DFT results

Ga3Al2As4Sb (R3m)
functional: GFN1-xTB (tight binding)
cell volume V (hexagonal axes): 720.3 Å³
number of formula units Z: 3

Zr2CrIr2CuAl2 (P-4m2)
functional: r²SCAN
cell volume V: 125.9 Å³
number of atoms in the cell: 8

Ba3Cr2O8 (R-3m)
functional: SevenNet-0 (machine-learned potential)
cell volume V (hexagonal axes, Z = 3): 641.2 Å³

monoclinic Hf₂TiS₄Se₂ (Cm)
functional: r²SCAN+D3(BJ)
cell volume V: 401.2 Å³
number of atoms in the cell: 18